crystal  symmetry  method  result
Ti4Ni2Tl  No. 139  r2SCAN+rVV10  volume of the unit cell 218.8 Å³; number of formula units Z 2
LaYTl2Te3S  No. 6  r2SCAN  volume of the unit cell 279.1 Å³; number of formula units Z 1
Ti4CP2N  P-3m1  r2SCAN  volume of the unit cell (Z = 1) 98.94 Å³; volume per atom 12.37 Å³
MgAg2SnTe4  No. 40  PBEsol  volume of the unit cell (Z = 4) 1045 Å³; volume per atom 32.66 Å³
Nb2O3Br3  No. 5  r2SCAN+rVV10  volume of the unit cell (32 atoms) 679.4 Å³
Cs2MgSnCl6  Fm-3m  PET-MAD-S 1.6 (machine-learned potential)  volume of the unit cell (Z = 4) 1204 Å³
CsRbK2Ca4P4  No. 107  HSE06  volume of the unit cell 787.8 Å³; number of atoms in the cell 24; volume per atom 32.82 Å³
rubidium iodide  No. 216  rev-vdW-DF2  volume of the unit cell 554.0 Å³; number of atoms in the cell 8
Ti2Pt2Ag2InAl  No. 115  MACE-MPA-0 (machine-learned potential)  volume of the unit cell 133.5 Å³; number of formula units Z 1
cubic zirconia  -  r2SCAN  volume of the unit cell (12 atoms) 131.6 Å³
half-Heusler TaFeSb  -  WC  volume of the unit cell 204.2 Å³; number of atoms in the cell 12
Hg2Zn3Te5  No. 119  PET-OMAD-S+D3(BJ) (machine-learned potential)  volume of the unit cell (20 atoms) 588.0 Å³